{"compound": "UFeS3", "space_group": "Cmcm, No. 63", "method": "DFT (LDA)", "volume of the unit cell (Z = 4) [Å³]": 309.7, "volume per atom [Å³]": 15.48}
{"compound": "Lu2O2(CN2)", "space_group": "P-3m1, No. 164", "method": "DFT-PBE", "volume of the unit cell (7 atoms) [Å³]": 93.94}
{"compound": "CsTlCaF6", "space_group": "Imma, No. 74", "method": "DFT-r2SCAN", "volume of the unit cell [Å³]": 759.6, "number of formula units Z": 4, "volume per atom [Å³]": 21.10}
{"compound": "Ba2(SeO3)(SeO4)", "space_group": "Pm", "method": "r2SCANh", "volume of the unit cell [Å³]": 726.9, "number of atoms in the cell": 44}
{"compound": "ZrSnS4", "space_group": "P3m1, No. 156", "method": "PBE+D3(BJ)", "volume of the unit cell [Å³]": 134.1, "number of atoms in the cell": 6}
{"compound": "P2NBr7", "space_group": "C2/m, No. 12", "method": "r2SCAN+rVV10", "volume of the unit cell (20 atoms) [Å³]": 635.8}
{"compound": "MgZrSe3", "space_group": "P21/m, No. 11", "method": "r2SCAN+rVV10", "volume of the unit cell [Å³]": 1915, "number of atoms in the cell": 80}
{"compound": "RbCd4Bi2As", "space_group": "R-3m, No. 166", "method": "r2SCAN+rVV10", "volume of the unit cell (hexagonal axes, 24 atoms) [Å³]": 742.1}